1. KPt in Cmcm, orthorhombic: GGA-PBE cell volume 260.7 Å³, number of atoms in the cell 8
2. ZnPtAs in F$\bar{4}$3m, cubic: AM05 cell volume (12 atoms) 208.6 Å³, volume per atom 17.38 Å³
3. Li$_2$Zn$_3$Ge$_3$O$_4$N$_4$ in P222$_1$, orthorhombic: HSE cell volume V (32 atoms) 353.6 Å³
4. LaTe2 in Pmmn: MACE-MPA-0 (machine-learned potential) conventional cell volume (6 atoms) 192.5 Å³, volume per atom 32.08 Å³
5. HgZrS$_2$ in P$\bar{1}$, triclinic: rev-vdW-DF2 unit cell volume (Z = 2) 203.0 Å³, volume per atom 25.37 Å³
6. GaAlO$_3$ in R3c, rhombohedral: PET-OMat-S (machine-learned potential) volume of the unit cell (hexagonal axes) 281.5 Å³, number of formula units Z 6, volume per atom 9.383 Å³
7. zinc tin diarsenide (ZnSnAs$_2$) in P$\bar{4}$m2, tetragonal: r2SCAN+rVV10 conventional cell volume 99.76 Å³, number of formula units Z 1
8. LuS$_2$ in P2$_1$/c, monoclinic: PET-OMat-S (machine-learned potential) unit cell volume (12 atoms) 228.2 Å³